Calculated properties

Formula & Space group & Functional & DMC correction to E$_{coh}$ [eV per atom] \\
\hline
trigonal CaAl$_{2}$C$_{2}$ & P$\bar{3}$m1 & diffusion Monte Carlo on cohesion (with LDA's fixed nodes, against r2SCAN) & -0.08 \\
monoclinic Ca$_{2}$As$_{3}$ & P2/c & diffusion Monte Carlo on cohesion (with LDA's fixed nodes, against r2SCAN) & -0.17 \\